Simulation summary

At the r2SCAN with HSE06 band edges level, Mg on Ga's site in Sr2GaTaO6 [I4/m] shows a ZPL energy for electron capture by the 0 charge state of 5.10 eV, a reorganization energy for electron capture by the q = 0 defect of 1.20 eV, a mean energy of the phonons coupled to electron capture by a center of charge 0 of 52 meV, a lower limit of the Huang-Rhys parameter for electron capture at q = 0 of 23.1, a classical barrier for nonradiative electron capture in the 0 charge state of 3.18 eV and an emission peak energy for radiative electron capture in charge state 0 of 3.91 eV.
According to r2SCAN, La substituting for Al in Al–Si–O glass (25 at.% Al, 12.5 at.% Si and 62.5 at.% O) (averaged over sites) (remark: the same calculation in HSE06 failed its lab check; a learned potential made the glass) has a (1+/0) donor level above the valence band of -0.14 eV and a (0/1−) acceptor level above the valence band of 4.49 eV.
According to r2SCAN+rVV10, I1 S1 V1 [P21/m] has a V atomic magnetic moment μ(V) of 1.81 μ_B, a S atomic magnetic moment μ(S) of -0.11 μ_B and an I atomic magnetic moment μ(I) of -0.05 μ_B.
At the r2SCAN+rVV10 level, As1 In3 P2 [Cc] (absolute temperature 300 K) shows a phonon frequency at 50% of cumulative κ_lat (grain size 100 nm) of 54 1/cm and a phonon frequency at 90% of cumulative κ_lat (grain size 100 nm) of 118 1/cm.
At the r2SCAN level, In2 Y3 Zn1 [P-3m1] shows a Re(ε) at 633 nm of -0.89 and an imaginary part of the relative permittivity at 633 nm of 25.
According to r2SCAN with HSE06 band edges, a vacant Y site in α-yttrium sulfide fluoride (remark: further charges may be stable) has a N_unpaired (q = +1) of 0.00, a N_unpaired (q = -1) of 0.00, a N_unpaired (q = -2) of 1 and a N_unpaired (q = -3) of 0.00.
At the r2SCAN level, alpha-dicalcium pyrophosphate shows an electron–LO-phonon coupling constant αe of 3.10, a polaron binding energy for electrons of 182 meV, a polaron-renormalized electron effective mass of 1.0 m₀, a Fröhlich α (holes) of 15.9 and a mean LO phonon frequency ωLO of 56 meV.
At the PBEsol level, Al4 B1 Ga3 N8 [P3m1] shows a volume per atom of 10 A^3/atom.
At the r2SCAN level, N1 S1 Y2 [P63/mmc] shows a N(EF) of 0.37 per eV per atom.
According to r2SCAN, Pt6 Rh1 Zn1 [P4/mmm] has an electron occupation of the 4d subshell per rhodium atom of 8.2, a band center ε_4d − EF of occupied Rh states of -2.72 eV, an electron occupation of the 5d subshell per platinum atom of 9.0, a band center ε_5d − EF of occupied Pt states of -3.50 eV, an electron occupation of the 3d subshell per zinc atom of 10 and a band center ε_3d − EF of occupied Zn states of -7.28 eV.
According to r2SCAN, Fe2Co4AlSi [R-3m] has a ΔEf of -0.4 eV/atom.
At the r2SCAN level, Ga1 In4 La5 [P4/mmm] shows an electron occupation of the 5d subshell per lanthanum atom of 2.2, a band center ε_5d − EF of occupied La states of -1.77 eV, an electron occupation of the 4f subshell per lanthanum atom of 0.1, a band center ε_4f − EF of occupied La states of -1.00 eV, an electron occupation of the 5s subshell per indium atom of 1.2 and a band center ε_5s − EF of occupied In states of -5.33 eV.
At the HSE06 level, Cs4 F3 Sn1 [I-43m] shows a theoretical smallest valence-to-conduction band separation at the same k-point of 2.59 eV and a theoretical band gap with SOC of 2.55 eV.
At the r2SCAN level, Rh1 Sc8 Zn2 [C2/m] shows a theoretical bandgap energy of 0.0 eV.
According to r2SCAN, PbSnF6 [R-3] has a CBM effective mass of 0.71 m₀.
According to r2SCAN+U, Ba3Cr2PuO9 [P-3m1] has a net magnetic moment μ of 0.0 μB per atom.